NdTaO$_{4}$ in #14
functional: r²SCAN
electron self-trapping energy: 0.25 eV
depth of the self-trapped electron's level: 1.05 eV